Simulation summary

## As1 Au1 Si1 (R3m, no. 160)
r²SCAN+D4 results
ΔE_f: -0.09 eV/atom

## Ba3Rh5Ir (P-3m1)
r²SCAN results
ΔE_f: -0.15 eV/atom

## Be6 Hf1 Mn6 (C2/m, no. 12)
r²SCAN results
ΔE_f: -0.08 eV/atom

## K1 La1 P2 S6 (Pc, no. 7)
r²SCAN results
ΔE_f: -1.17 eV/atom

## Hf3 Rh4 Sn4 (P-43m, no. 215)
r²SCAN results
ΔE_f: -0.52 eV/atom

## Hf2SnO6 (Immm)
LDA results
remark: doubtful: it includes the strain energy of another functional's geometry
ΔE_f: -3.20 eV/atom

## Sc1 Tc4 Zr1 (P6_3mc, no. 186)
r²SCAN results
ΔE_f: -0.35 eV/atom

## Co2 Cs1 O6 (Fd-3m, no. 227)
r²SCAN results
ΔE_f: -0.85 eV/atom